{"formula": "InGa5P4As2", "sg": "P1, #1", "xc": "r2SCAN meta-GGA", "conventional cell volume [Å³]": 262.9, "number of formula units Z": 1}
{"formula": "Mg2ZnCdTe4", "sg": "I-4, #82", "xc": "SCAN+rVV10", "cell volume V [Å³]": 515.2, "number of formula units Z": 2, "volume per atom [Å³]": 32.20}
{"formula": "Pb3Ga5", "sg": "C222, #21", "xc": "DFT-LDA", "conventional cell volume (Z = 2) [Å³]": 357.2}
{"formula": "LaLuB4C4", "sg": "P4/m", "xc": "DFT (PBEsol)", "unit cell volume [Å³]": 104.8, "number of atoms in the cell": 10}
{"formula": "BaMgCu2", "sg": "R-3m, #166", "xc": "SOGGA", "unit cell volume (hexagonal axes) [Å³]": 283.9, "number of formula units Z": 3}
{"formula": "BaInSn3", "sg": "Cmcm, #63", "xc": "r2SCAN meta-GGA", "unit cell volume [Å³]": 640.0, "number of formula units Z": 4, "volume per atom [Å³]": 32.00}
{"formula": "NaInI4", "sg": "P21/c, #14", "xc": "r2SCAN+rVV10", "volume of the conventional unit cell [Å³]": 983.0, "number of atoms in the cell": 24, "volume per atom [Å³]": 40.96}
{"formula": "In4NAs3", "sg": "R3m, #160", "xc": "DFT-LDA", "volume of the unit cell (hexagonal axes) [Å³]": 576.6, "number of atoms in the cell": 24}
{"formula": "MgLaNi2Ge2", "sg": "P-3m1, #164", "xc": "r2SCAN meta-GGA", "volume of the unit cell [Å³]": 105.9, "number of formula units Z": 1}
{"formula": "MgCu2O3", "sg": "Pmmn", "xc": "r2SCAN meta-GGA", "cell volume [Å³]": 118.8, "number of formula units Z": 2}
{"formula": "B1 ScP", "xc": "DFT (PBEsol)", "unit cell volume [Å³]": 145.0, "number of formula units Z": 4, "volume per atom [Å³]": 18.13}
{"formula": "CaY2SnO6", "sg": "R3, #146", "xc": "MACE-MPA-0 (machine-learned potential)", "unit cell volume (hexagonal axes) [Å³]": 431.0, "number of atoms in the cell": 30}
{"formula": "C", "sg": "Fd-3m, #227", "xc": "DFT (PBE)", "conventional cell volume (8 atoms) [Å³]": 45.63, "volume per atom [Å³]": 5.704}
{"formula": "Ag2In6Ga2As7Te3", "sg": "C2, #5", "xc": "r2SCAN meta-GGA", "cell volume [Å³]": 1145, "number of atoms in the cell": 40}
{"formula": "Na3LaCe2Se6", "sg": "C2/m, #12", "xc": "r2SCAN+rVV10", "unit cell volume [Å³]": 662.6, "number of formula units Z": 2}
{"formula": "Ti7V2Sn2C8", "sg": "R-3m", "xc": "r2SCAN meta-GGA", "volume of the conventional unit cell (hexagonal axes, 57 atoms) [Å³]": 665.2}
{"formula": "CdO", "sg": "R3m, #160", "xc": "B3LYP+SOC", "volume of the conventional unit cell (hexagonal axes) [Å³]": 303.2, "number of atoms in the cell": 18, "volume per atom [Å³]": 16.85}
{"formula": "Ba4Zn3Ga", "sg": "Pmm2, #25", "xc": "r2SCAN meta-GGA", "volume of the unit cell [Å³]": 276.6, "number of atoms in the cell": 8}
{"formula": "GdGaO3", "sg": "Pnma", "xc": "r2SCAN+rVV10", "volume of the unit cell [Å³]": 222.4, "number of formula units Z": 4}
{"formula": "Au4SnPbSb4", "sg": "C2/m, #12", "xc": "r2SCAN meta-GGA", "cell volume [Å³]": 492.6, "number of atoms in the cell": 20, "volume per atom [Å³]": 24.63}
{"formula": "CaF2", "sg": "Fm-3m", "xc": "DFT-LDA", "volume of the unit cell [Å³]": 151.9, "number of atoms in the cell": 12}
{"formula": "AuH", "sg": "P63mc", "xc": "DFT (PBEsol)", "volume of the conventional unit cell (4 atoms) [Å³]": 46.21, "volume per atom [Å³]": 11.55}
{"formula": "Cs2NaBiCl6", "sg": "Fm-3m, #225", "xc": "DFT (PBE)", "cell volume (Z = 4) [Å³]": 1352}
{"formula": "Ca5Pb3Zr8O24", "sg": "R3", "xc": "r2SCAN meta-GGA", "volume of the unit cell (hexagonal axes, 120 atoms) [Å³]": 1639, "volume per atom [Å³]": 13.66}